Compound, Theory, Electron barrier from the lower sheet into the upper [eV]
TeO2 on SnS2, r2SCAN+rVV10 with HSE06 band edges, 1.97
InSe/BiOBr van der Waals heterostructure, r2SCAN+rVV10 with HSE06 band edges, 0.774